Simulation summary

| Compound | Space group | Case | Functional | Remark | Result |
|---|---|---|---|---|---|
| Na2Ca3Br6Cl2 | R-3m | - | r2SCAN+rVV10 | - | electron effective mass m* 0.41 m0 |
| BaPtGe3 | I4mm | - | DFT (r2SCAN) | - | mean imaginary part of the interband dielectric function from 800 to 2500 nm 29 |
| GaAs0.25Sb0.75/In0.4375Al0.25Ga0.3125As0.875Sb0.125 on GaSb(001) | - | - | HSE06 with spin–orbit coupling | - | ΔE_c (In₀.₄₃₇₅Al₀.₂₅Ga₀.₃₁₂₅As₀.₈₇₅Sb₀.₁₂₅ relative to GaAs₀.₂₅Sb₀.₇₅) -0.245 eV; ΔE_v (GaAs₀.₂₅Sb₀.₇₅ relative to In₀.₄₃₇₅Al₀.₂₅Ga₀.₃₁₂₅As₀.₈₇₅Sb₀.₁₂₅) 0.384 eV; calculated band gap E_g of GaAs₀.₂₅Sb₀.₇₅ 0.325 eV; calculated band gap E_g of In₀.₄₃₇₅Al₀.₂₅Ga₀.₃₁₂₅As₀.₈₇₅Sb₀.₁₂₅ 0.464 eV |
| smithsonite (ZnCO3) | R-3c | at 1.5 GPa | DFT (r2SCAN) | - | volume strain ε_V -1.116 % |
| TiAl3-type NbGa₃ | - | - | DFT (r2SCAN) | - | compression modulus 137 GPa |
| Ru₅Si₃(010) [Pbam]/tin(IV) fluoride (001) [I4/mmm] interface, fit 2 | - | - | r2SCAN+rVV10 | - | minimum interfacial distance 1.69 Å; interfacial dipole shift -2.50 eV |
| orthorhombic TaW₂Mo | Pmmm | - | DFT (r2SCAN) | - | average Bader charge of Ta 0.75 e; average Bader charge of W -0.29 e; average Bader charge of Mo -0.16 e |
| Ge2PoO6 | P-31m | - | DFT (r2SCAN) | - | formation energy from the elements -1.58 eV per atom |
| SrAu6In4 | P-6 | - | DFT (r2SCAN) | - | orbital-resolved DOS at E_F for Sr 4d (eV⁻¹ per Sr atom) 0.50; orbital-resolved DOS at E_F for Au 5d (eV⁻¹ per Au atom) 0.096; orbital-resolved DOS at E_F for In 5s (eV⁻¹ per In atom) 0.11; orbital-resolved DOS at E_F for In 5p (eV⁻¹ per In atom) 0.52 |
| trigonal LaBiO₂S | P3m1 | - | DFT (r2SCAN) | signs depend on the cell's orientation | piezo constant e15 -1.59 C m⁻²; piezo constant e22 0.47 C m⁻²; piezo constant e31 -0.58 C m⁻²; piezo constant e33 -0.09 C m⁻² |
| tetragonal CdSnBi₂ | I-42d | - | r2SCAN+rVV10 | - | mean atoms-in-molecules (AIM) basin volume for Cd 28.9 Å3; mean atoms-in-molecules (AIM) basin volume for Sn 34.2 Å3; mean atoms-in-molecules (AIM) basin volume for Bi 43.5 Å3 |
| rhombohedral Sc₄CoNi₂Pt | R-3m | - | DFT (r2SCAN) | - | Sc 3d electron count per atom (filled states) 1.9; occupied Sc 3d band centre relative to E_F -2.32 eV; Co 3d electron count per atom (filled states) 7.9; occupied Co 3d band centre relative to E_F -2.14 eV; Ni 3d electron count per atom (filled states) 8.8; occupied Ni 3d band centre relative to E_F -2.26 eV |